At the r2SCAN+rVV10 level, amorphous GePSeS (atomic ratio Ge:P:Se:S = 23:7:39:31) (remark: a learned potential made the glass; this method failed its lab check; its conductivities tend to be low) shows a Allen-Feldman thermal conductivity (600 K) of 0.147 W/(m K).
At the r2SCAN+rVV10 level, amorphous Al–Hf–Zr–Ti–O (19 at.% Al, 8.8 at.% Hf, 5.8 at.% Zr, 2.9 at.% Ti and 63.5 at.% O) (remark: a learned potential made the glass; this method failed its lab check; its conductivities tend to be low) shows a Allen-Feldman thermal conductivity (600 K) of 1.18 W/(m K).
At the r2SCAN+rVV10 level, amorphous SiN:H (42 at.% Si, 32 at.% N and 26 at.% H, ρ = 2.024 g/cm³) (remark: a learned potential made the glass; this method failed its lab check; its conductivities tend to be low) shows a Allen-Feldman thermal conductivity (600 K) of 0.751 W/(m K).
At the r2SCAN+rVV10 level, amorphous SiN:H (43.4 at.% Si, 51.9 at.% N and 4.7 at.% H, ρ = 2.8 g/cm³) (remark: a learned potential made the glass; this method failed its lab check; its conductivities tend to be low) shows a Allen-Feldman thermal conductivity (100 K) of 0.480 W/(m K), a Allen-Feldman thermal conductivity (150 K) of 0.775 W/(m K), a Allen-Feldman thermal conductivity (200 K) of 1.00 W/(m K), a Allen-Feldman thermal conductivity (250 K) of 1.17 W/(m K), a Allen-Feldman thermal conductivity (400 K) of 1.46 W/(m K) and a Allen-Feldman thermal conductivity (500 K) of 1.56 W/(m K).
At the r2SCAN+rVV10 level, amorphous Ti–Ta–O (22.9 at.% Ti, 8.9 at.% Ta and 68.2 at.% O) (remark: a learned potential made the glass; this method failed its lab check; its conductivities tend to be low) shows a Allen-Feldman thermal conductivity (600 K) of 1.16 W/(m K).
According to r2SCAN+rVV10, amorphous Hf80Ta20 oxide (remark: a learned potential made the glass; this method failed its lab check; its conductivities tend to be low) has a Allen-Feldman thermal conductivity (100 K) of 0.387 W/(m K), a Allen-Feldman thermal conductivity (150 K) of 0.530 W/(m K), a Allen-Feldman thermal conductivity (200 K) of 0.641 W/(m K), a Allen-Feldman thermal conductivity (250 K) of 0.724 W/(m K), a Allen-Feldman thermal conductivity (400 K) of 0.863 W/(m K) and a Allen-Feldman thermal conductivity (500 K) of 0.907 W/(m K).
At the r2SCAN+rVV10 level, amorphous AsSbTe (atomic ratio As:Sb:Te = 50:17:33) (remark: a learned potential made the glass; this method failed its lab check; its conductivities tend to be low) shows a Allen-Feldman thermal conductivity (100 K) of 0.139 W/(m K), a Allen-Feldman thermal conductivity (150 K) of 0.145 W/(m K), a Allen-Feldman thermal conductivity (200 K) of 0.147 W/(m K), a Allen-Feldman thermal conductivity (250 K) of 0.148 W/(m K), a Allen-Feldman thermal conductivity (400 K) of 0.150 W/(m K) and a Allen-Feldman thermal conductivity (500 K) of 0.150 W/(m K).
At the r2SCAN+rVV10 level, amorphous Ge36Te42Se22 (remark: a learned potential made the glass; this method failed its lab check; its conductivities tend to be low) shows a Allen-Feldman thermal conductivity (100 K) of 0.126 W/(m K), a Allen-Feldman thermal conductivity (150 K) of 0.131 W/(m K), a Allen-Feldman thermal conductivity (200 K) of 0.133 W/(m K), a Allen-Feldman thermal conductivity (250 K) of 0.135 W/(m K), a Allen-Feldman thermal conductivity (400 K) of 0.136 W/(m K) and a Allen-Feldman thermal conductivity (500 K) of 0.136 W/(m K).
According to r2SCAN+rVV10, amorphous Si55K23Mg22 oxide (remark: a learned potential made the glass; this method failed its lab check; its conductivities tend to be low) has a Allen-Feldman thermal conductivity (100 K) of 0.392 W/(m K), a Allen-Feldman thermal conductivity (150 K) of 0.531 W/(m K), a Allen-Feldman thermal conductivity (200 K) of 0.625 W/(m K), a Allen-Feldman thermal conductivity (250 K) of 0.691 W/(m K), a Allen-Feldman thermal conductivity (400 K) of 0.804 W/(m K) and a Allen-Feldman thermal conductivity (500 K) of 0.844 W/(m K).
According to r2SCAN+rVV10, amorphous Zn–Sn–O (35.7 at.% Zn, 9.5 at.% Sn and 54.8 at.% O) (remark: a learned potential made the glass; this method failed its lab check; its conductivities tend to be low) has a Allen-Feldman thermal conductivity (600 K) of 0.869 W/(m K).
At the r2SCAN+rVV10 level, amorphous Al–Si–O–N (28.9 at.% Al, 12.4 at.% Si, 39.9 at.% O and 18.8 at.% N) (remark: a learned potential made the glass; this method failed its lab check; its conductivities tend to be low) shows a Allen-Feldman thermal conductivity (600 K) of 1.76 W/(m K).
At the r2SCAN+rVV10 level, amorphous Sb29Ge26Te24Se21 (remark: a learned potential made the glass; this method failed its lab check; its conductivities tend to be low) shows a Allen-Feldman thermal conductivity (600 K) of 0.165 W/(m K).
According to r2SCAN+rVV10, amorphous Hf–La–Si–O (13.4 at.% Hf, 11.6 at.% La, 10.2 at.% Si and 64.7 at.% O) (remark: a learned potential made the glass; this method failed its lab check; its conductivities tend to be low) has a Allen-Feldman thermal conductivity (600 K) of 0.739 W/(m K).
According to r2SCAN+rVV10, amorphous Sn–Si–W–O (26 at.% Sn, 3.9 at.% Si, 2.6 at.% W and 67.5 at.% O) (remark: a learned potential made the glass; this method failed its lab check; its conductivities tend to be low) has a Allen-Feldman thermal conductivity (100 K) of 0.396 W/(m K), a Allen-Feldman thermal conductivity (150 K) of 0.528 W/(m K), a Allen-Feldman thermal conductivity (200 K) of 0.617 W/(m K), a Allen-Feldman thermal conductivity (250 K) of 0.679 W/(m K), a Allen-Feldman thermal conductivity (400 K) of 0.777 W/(m K) and a Allen-Feldman thermal conductivity (500 K) of 0.807 W/(m K).
According to r2SCAN+rVV10, amorphous Hf–Si–O (20.7 at.% Hf, 12.7 at.% Si and 66.7 at.% O) (remark: a learned potential made the glass; this method failed its lab check; its conductivities tend to be low) has a Allen-Feldman thermal conductivity (600 K) of 0.799 W/(m K).